DFT results

According to r²SCAN, Ca₄OP₂ (I4/mmm) has a hole mass (in the ab plane) of 1.3 m_e and a hole mass (along c) of 0.52 m_e.

At the r2SCAN+U+rVV10 level, CsI₆MnSr (P1) shows a hole mass (at 14° from b) of 11 m_e and a hole mass (at 27° from a) of 34 m_e.

According to r²SCAN, Ba₂CuOP (P2₁/m) has a hole mass (along b) of 0.19 m_e, a hole mass (normal to the ab plane) of 3.5 m_e and a hole mass (along a) of 7.3 m_e.

At the r²SCAN level, CdF₇RbZr (Cmcm) shows a hole mass (along a) of 14 m_e and a hole mass (along b) of 16 m_e.

According to r2SCAN+U, Sr2YMn2AlO7 (Ima2) has a hole mass (along c) of 2.8 m_e and a hole mass (along b) of 3.0 m_e.

At the r²SCAN level, ZnPtPuO6 (P-31c) shows a hole mass (in the ab plane) of 16 m_e.

At the r²SCAN level, HgZn(AsO4)(OH) (Pnma) shows a hole mass (along c) of 2.4 m_e, a hole mass (along a) of 3.4 m_e and a hole mass (along b) of 4.5 m_e.

According to r2SCAN+rVV10, AlGaMgSe₄ (I4̄) has a hole mass (in the ab plane) of 1.8 m_e and a hole mass (along c) of 1.3 m_e.

According to r²SCAN, BaTeO4 (P21/c) has a hole mass (normal to the bc plane) of 2.0 m_e, a hole mass (along b) of 3.2 m_e and a hole mass (along c) of 4.6 m_e.

According to r2SCAN+U, FeTa2O6 (P42/mnm) has a hole mass (along c) of 7.8 m_e.

According to r2SCAN+U+rVV10, Br₁₂CoNi₅ (C2/m) has a hole mass (along a) of 1.6 m_e and a hole mass (along b) of 1.6 m_e.

According to r²SCAN, Fe₂La₂O₅S₂ (C2/m) has a hole mass (along b) of 0.91 m_e and a hole mass (along a) of 6.0 m_e.

According to r²SCAN, As₄Cu₂Mg₂Sr₃ (P3̄m1) has a hole mass (in the ab plane) of 0.21 m_e and a hole mass (along c) of 18 m_e.

At the r²SCAN level, CaS₃Sn₂ (I4/mmm) shows a hole mass (in the ab plane) of 0.079 m_e and a hole mass (along c) of 0.94 m_e.

At the r2SCAN+rVV10 level, AgNa₃Pu₂Se₆ (C2/m) shows a hole mass (along b) of 1.0 m_e, a hole mass (along a) of 1.9 m_e and a hole mass (normal to the ab plane) of 31 m_e.

According to r²SCAN, Pr₂S₅Sn (Pbam) has a hole mass (along a) of 0.59 m_e, a hole mass (along c) of 0.68 m_e and a hole mass (along b) of 1.8 m_e.